According to LDA, Ni7Ge2Si2 (space group P3m1) (at 9 GPa) has a density of states within about 0.4 eV of the Fermi level of 0.487 states/eV per atom.
At the r2SCAN+rVV10 level, rhombohedral Se4 W1 Zr1 (space group R3m) (1 + 1 superlattice) shows a density of states within about 0.4 eV of the Fermi level of 0.261 states/eV per atom, a shear modulus (Hill average) of 24.48 GPa, a Young's modulus (Hill average) of 62.07 GPa, an elastic constant C11 of 145.4 GPa, an elastic constant C12 of 57.66 GPa and an elastic constant C13 of 9.95 GPa.
According to N12, orthorhombic Ba1 Bi2 Co1 (space group Cmcm) (spins ferromagnetic) has a density of states within about 0.4 eV of the Fermi level of 0.833 states/eV per atom, a spin polarisation near the Fermi level of -22.19 % and a largest spin moment on one atom of 0.540 μB.
According to r2SCAN, a neutral B interstitial in tetragonal Co3 Fe2 Pd3 (space group P-4m2) (32-atom cell) has a density of states within about 0.4 eV of the Fermi level of 0.574 states/eV per atom, a spin polarisation near the Fermi level of -55.89 %, a net spin moment of the cell of 49.78 μB and a largest spin moment on one atom of 3.362 μB.